Computed values

Ca2ZnNi2 (Immm) | PBEsol+DMFT | electronic specific heat coefficient: 7.430 mJ/(mol K²)
Sc4Os3Ru3Co2 (R-3m), 1 + 1 superlattice | PBEsol+DMFT | electronic specific heat coefficient: 32.10 mJ/(mol K²)
Ti2MnPt2CoAl2 (C222), C222 order | PBEsol+DMFT | electronic specific heat coefficient: 33.920 mJ/(mol K²)
Co2CuSn (Amm2) | PBEsol+DMFT | electronic specific heat coefficient: 29.404 mJ/(mol K²)
Sc2Co3Ir3B4 (P6/mmm), +3.38% shear strain between [1-100] and [0001] | PBEsol+DMFT | electronic specific heat coefficient: 28.51 mJ/(mol K²)
Mo6Co7 (R-3m) | PBEsol+DMFT | electronic specific heat coefficient: 66.34 mJ/(mol K²)
CoPdNi2 (P-6m2), (11-20) facet, 3.8 Å film | PBEsol+DMFT | electronic specific heat coefficient: 141.92 mJ/(mol K²)
Mg2Co3Ga (R-3m) | PBEsol+DMFT | electronic specific heat coefficient: 96.30 mJ/(mol K²)
CuVO3 (Im-3), -0.8% biaxial strain in the (111) plane | PBEsol+DMFT | electronic specific heat coefficient: 25.920 mJ/(mol K²)
1T-niobium diselenide (NbSe2) | PBEsol+DMFT | electronic specific heat coefficient: 5.049 mJ/(mol K²) [lab value: NbSe2 (P63/mmc): Sommerfeld coefficient = 20.49 mJ/(mol K²)]
L12 trinickel silicide (Ni3Si), +6.75% shear strain between [110] and [001] | PBEsol+DMFT | electronic specific heat coefficient: 7.220 mJ/(mol K²)
Hf2ZrTi3Nb3Ga3 (Cmm2) | PBEsol+DMFT | electronic specific heat coefficient: 36.28 mJ/(mol K²)
LaRhNiSnSb (P4/nmm), (100) facet, 8.8 Å film | PBEsol+DMFT | electronic specific heat coefficient: 5.595 mJ/(mol K²)
Ta5WRu4 (P4/mmm) | PBEsol+DMFT | electronic specific heat coefficient: 28.13 mJ/(mol K²)
Co2Pd2Ni3 (Cm) | PBEsol+DMFT | electronic specific heat coefficient: 238.56 mJ/(mol K²)
rutile vanadium dioxide (VO2) (P4_2/mnm) | PBEsol+DMFT | electronic specific heat coefficient: 20.862 mJ/(mol K²)
TaWIr3Co3 (Amm2) | PBEsol+DMFT | electronic specific heat coefficient: 20.112 mJ/(mol K²)
cubic perovskite BaMoO3 (Pm-3m) | PBEsol+DMFT | electronic specific heat coefficient: 8.460 mJ/(mol K²)
WFe2Pt (I-4m2) | PBEsol+DMFT | electronic specific heat coefficient: 31.568 mJ/(mol K²)
ω-Nb (P6/mmm) | PBEsol+DMFT | electronic specific heat coefficient: 2.597 mJ/(mol K²) [lab value: Nb (bcc, Im-3m): Sommerfeld coefficient = 7.53 mJ/(mol K²)]
Ti4FeAl5 (P4/mmm) | PBEsol+DMFT | electronic specific heat coefficient: 26.91 mJ/(mol K²)
CoNiCu3 (Imm2), +5.4% shear strain between [001] and [010] | PBEsol+DMFT | electronic specific heat coefficient: 55.65 mJ/(mol K²)
L12 Pd3Sn (Pm-3m) | PBEsol+DMFT | electronic specific heat coefficient: 1.528 mJ/(mol K²)
ordered LuCuCoAs0.5P1.5 (C2) | PBEsol+DMFT | electronic specific heat coefficient: 4.655 mJ/(mol K²)